First-principles data

We ran DFT (PBEsol) on the (010) surface of BaAgSbSe3 (P21/m) (4.2 Å film) and found that its calculated Eg (direct) is 1.637 eV.
We ran PET-OMat-S (machine-learned potential) on K3AuC4N4 (R3c) and found that its V/N is 21 Å³ per atom.